Calculated properties

At the r2SCAN+U level, NbGaMnO6 (P42nm) shows a manganese phonon band centre of 334 cm-1, a gallium phonon band centre of 217 cm-1, a niobium phonon band centre of 227 cm-1 and an oxygen phonon band centre of 463 cm-1. According to r2SCAN+rVV10, Ba3SiS5 (I4/mcm) has a barium phonon band centre of 84 cm-1, a silicon phonon band centre of 402 cm-1 and a sulfur phonon band centre of 211 cm-1.